Simulation summary

| formula | space group | theory | result |
|---|---|---|---|
| Zr4Pd4Li3Ag | Imm2 | HSE | unit-cell volume (Z = 2) 415.7 Å³ |
| monoclinic ZnMgNa₂Cs₂O₄ | C2 | MACE-MPA-0 (machine-learned potential) | unit-cell volume (20 atoms) 349.3 Å³; volume per atom 17.46 Å³ |
| BaSrSnTiO6 | Pmm2 | SevenNet-l3i5 (machine-learned potential) | unit-cell volume (10 atoms) 136.3 Å³; volume per atom 13.63 Å³ |
| hexagonal Pd₈GdHoC₂ | P6/mmm | PBE+U | unit-cell volume (12 atoms) 193.3 Å³ |
| trigonal elemental sulfur | P3₁21 | PBE+D3(BJ) | unit-cell volume 71.51 Å³; number of atoms in the cell 3 |
| tetragonal CrMg₄O₄N | I4/mmm | r2SCAN+rVV10 | unit-cell volume (Z = 2) 182.6 Å³ |
| monoclinic NbTaHf₂C₄ | C2/m | r²SCAN | unit-cell volume 376.6 Å³; number of atoms in the cell 32 |
| MoAg40Au15 | P1 | r²SCAN | unit-cell volume 975.0 Å³; number of atoms in the cell 56; volume per atom 17.41 Å³ |